Simulation summary

Ti4SnSb2 [I-42d] was studied in r2SCAN meta-GGA, where its electronic density of states at the Fermi level N(EF) equals 0.46 per eV per atom. Within r2SCAN meta-GGA, Y3Ag2Au [P4/mmm] is found to have an electronic density of states at the Fermi level N(EF) of 0.53 per eV per atom. Sc2Mg2Cu3 [R-3m] was studied in r2SCAN meta-GGA, where its electronic density of states at the Fermi level N(EF) equals 0.48 per eV per atom. La7Sc [Fm-3m] was studied in r2SCAN meta-GGA, where its electronic density of states at the Fermi level N(EF) equals 1.38 per eV per atom. Within r2SCAN meta-GGA, Ce2GdPt3Pb3 [Amm2] is found to have an electronic density of states at the Fermi level N(EF) of 0.41 per eV per atom. YPd9Bi2 [P4/mmm] was studied in r2SCAN meta-GGA, where its electronic density of states at the Fermi level N(EF) equals 0.38 per eV per atom. Within r2SCAN meta-GGA, SrLa5Mg6 [Immm] is found to have an electronic density of states at the Fermi level N(EF) of 0.94 per eV per atom. C15 GdMg2 was studied in r2SCAN meta-GGA, where its electronic density of states at the Fermi level N(EF) equals 0.74 per eV per atom. Within r2SCAN meta-GGA, YFeSn2 [P-1] is found to have an electronic density of states at the Fermi level N(EF) of 0.27 per eV per atom. BaNi3Sb2 [C2/m] was studied in r2SCAN meta-GGA, where its electronic density of states at the Fermi level N(EF) equals 0.60 per eV per atom. LaAu2Al3 [P6/mmm] was studied in r2SCAN meta-GGA, where its electronic density of states at the Fermi level N(EF) equals 0.28 per eV per atom. Within r2SCAN meta-GGA, YTaRu2 [Fm-3m] is found to have an electronic density of states at the Fermi level N(EF) of 0.14 per eV per atom. LiO2 [Immm] was studied in r2SCAN meta-GGA, where its electronic density of states at the Fermi level N(EF) equals 0.33 per eV per atom. Na2CeTiS4 [P2/m] was studied in r2SCAN meta-GGA, where its electronic density of states at the Fermi level N(EF) equals 0.40 per eV per atom. HfNiSi3 [Cmmm] was studied in r2SCAN meta-GGA, where its electronic density of states at the Fermi level N(EF) equals 0.18 per eV per atom. Pt3AgB [P-6m2] was studied in r2SCAN meta-GGA, where its electronic density of states at the Fermi level N(EF) equals 0.31 per eV per atom. Y3Rh9In3Si2 [P-62m] was studied in r2SCAN meta-GGA, where its electronic density of states at the Fermi level N(EF) equals 0.45 per eV per atom. Within r²SCAN+rVV10, La5GaTe4 [I4/m] is found to have an electronic density of states at the Fermi level N(EF) of 0.44 per eV per atom. CaY2Ni9 [R3m] was studied in r2SCAN meta-GGA, where its electronic density of states at the Fermi level N(EF) equals 0.71 per eV per atom. Li2Sn5 [P4/mbm] was studied in r2SCAN meta-GGA, where its electronic density of states at the Fermi level N(EF) equals 0.38 per eV per atom. Within r2SCAN meta-GGA, ScNiAs [P63mc] is found to have an electronic density of states at the Fermi level N(EF) of 0.084 per eV per atom. La5Mg4Cu [P4/mmm] was studied in r2SCAN meta-GGA, where its electronic density of states at the Fermi level N(EF) equals 0.92 per eV per atom. YMgZn [Pnma] was studied in r2SCAN meta-GGA, where its electronic density of states at the Fermi level N(EF) equals 0.47 per eV per atom. Within r2SCAN meta-GGA, BaAl5 [P6/mmm] is found to have an electronic density of states at the Fermi level N(EF) of 0.40 per eV per atom.